| formula | symmetry | theory | remark | result |
|---|---|---|---|---|
| tetragonal cerium dicarbide | I4/mmm, #139 | DFT (PBEsol) | - | cell volume 85.87 Å³; number of atoms in the cell 6; volume per atom 14.31 Å³ |
| RaAg₂S₂ | I4₁/amd, #141 | DFT (r2SCAN) | - | cell volume V 571.4 Å³; number of atoms in the cell 20 |
| TlBi | Cmcm, #63 | r2SCAN+rVV10 | - | volume of the unit cell 269.2 Å³; number of atoms in the cell 8 |
| Si₂Ge | Pm, #6 | GFN1-xTB (tight binding) | - | cell volume 260.6 Å³; number of atoms in the cell 12; volume per atom 21.72 Å³ |
| Nb₂MoCu | P4/mmm, #123 | DFT (r2SCAN) | - | conventional cell volume 63.48 Å³; number of formula units Z 1 |
| sodium aluminate | P2₁/c, #14 | DFT (PBEsol) | - | volume of the conventional unit cell 395.8 Å³; number of formula units Z 8; volume per atom 12.37 Å³ |
| ZnIn₂SnP₄ | I4̄2m, #121 | HSE12s | - | unit cell volume (Z = 2) 386.6 Å³; volume per atom 24.16 Å³ |
| SiWO₅ | I4mm, #107 | DFT (PBE) | - | unit cell volume 210.2 Å³; number of atoms in the cell 14 |
| RuCoNi₂Si₈ | Cmmm, #65 | GFN1-xTB (tight binding) | - | conventional cell volume (Z = 2) 355.3 Å³; volume per atom 14.80 Å³ |
| Mn₂Co₃Si | P6₃/mmc, #194 | rMS-RPBEl | - | volume of the unit cell (Z = 2) 145.2 Å³; volume per atom 12.10 Å³ |
| CoNiPd₄Si₃ | Amm2, #38 | DFT (r2SCAN) | - | volume of the unit cell (Z = 2) 239.9 Å³ |
| TaTiV₃Cu | R3m, #160 | DFT (r2SCAN) | - | unit cell volume (hexagonal axes, 18 atoms) 259.8 Å³ |
| Hg₂TeSe | P4̄m2, #115 | PBEsol+D3(BJ) | - | unit cell volume 122.7 Å³; number of formula units Z 1 |
| CrCu₅ | P4/mmm, #123 | MACE-MPA-0 (machine-learned potential) | not the ground state | conventional cell volume 72.26 Å³; number of atoms in the cell 6 |
| BiP₅ | Cmc2₁, #36 | r2SCAN+rVV10 | - | cell volume 556.1 Å³; number of formula units Z 4 |
| Sr₂InO₃H | I4mm, #107 | DFT (PBEsol) | - | unit cell volume 216.5 Å³; number of formula units Z 2; volume per atom 15.46 Å³ |
| BaCu | R3̄m, #166 | DFT (r2SCAN) | - | unit cell volume (hexagonal axes) 430.9 Å³; number of atoms in the cell 12 |
| GaSeI | C2/m, #12 | PET-OMat-S+D3(BJ) (machine-learned potential) | - | volume of the conventional unit cell (12 atoms) 371.8 Å³; volume per atom 30.98 Å³ |
| Hf3TiB8 | P6/mmm | PET-OMAD-S (machine-learned potential) | - | volume of the unit cell (12 atoms) 113.2 Å³ |
| ZrFe3B2 | P6/mmm | DFT (PBE) | - | volume of the unit cell 63.66 Å³; number of formula units Z 1 |
| B8 aluminum phosphide | - | DFT (PBEsol) | - | unit cell volume 63.58 Å³; number of atoms in the cell 4; volume per atom 15.90 Å³ |
| Cs₂LiBiCl₆ | P4/mmm, #123 | DFT-LDA | - | unit cell volume 287.6 Å³; number of atoms in the cell 10 |
| Pt₂CoNiSi₄ | Pm, #6 | DFT (PBE) | - | volume of the conventional unit cell (8 atoms) 109.7 Å³ |
| SnSiSSe₃ | Cm, #8 | r2SCAN+D3(BJ) | - | volume of the conventional unit cell 276.7 Å³; number of formula units Z 2 |
| Y6AsSb5 | C2/m | DFT (r2SCAN) | - | volume of the conventional unit cell (24 atoms) 697.5 Å³ |
| AuAgSn₄ | P4/mmm, #123 | PET-OMat-S (machine-learned potential) | - | volume of the unit cell (Z = 1) 156.7 Å³ |
| Pb₄GeSe₂Te₃ | R3m, #160 | GFN1-xTB (tight binding) | - | cell volume (hexagonal axes) 822.2 Å³; number of formula units Z 3 |
| Ni₃Sn₂Bi₂ | C2/m, #12 | DFT (PBEsol) | - | conventional cell volume 265.0 Å³; number of atoms in the cell 14; volume per atom 18.93 Å³ |
| cubic mercuric fluoride | - | PET-OMAD-S (machine-learned potential) | - | cell volume (Z = 4) 169.5 Å³ |
| SrAgIn₂Ge | I4mm, #107 | PET-MAD-S 1.6 (machine-learned potential) | - | unit cell volume 248.4 Å³; number of atoms in the cell 10 |
| NaBa₂NpO₆ | C2/m, #12 | DFT (r2SCAN) | - | volume of the unit cell (Z = 2) 317.8 Å³ |
| PrCuO₃ | R3̄c, #167 | SOGGA | - | conventional cell volume (hexagonal axes, 30 atoms) 328.7 Å³ |